## Mg4AuZn3 (space group R-3m)
r2SCAN meta-GGA results
Mg–Au nearest-neighbor distance: 2.79 Å
Mg–Zn nearest-neighbor distance: 2.79 Å

## NaAlSiO4 (space group Pca21), interstitial H
r²SCAN with HSE06 band edges results
zero-phonon line for hole capture in charge state -1: 4.36 eV
relaxation energy E_rel (hole capture, initial charge -1): 2.47 eV
PL peak position for radiative hole capture by the -1 charge state: 1.89 eV
emission bandwidth at room temperature for hole capture by a center of charge -1: 0.98 eV

## ZrMn₂O₆ (space group P3̄1m), at 2.5 GPa
PBEsol+DMFT results
remark: not the ground state
highest long-lived on-site d-electron moment in the paramagnetic (PM) phase: 2.901 μB
largest instantaneous d-shell magnetic moment: 3.104 μB

## FeCuC (space group P3m1)
r2SCAN meta-GGA results
formation energy from the elements: 0.58 eV/atom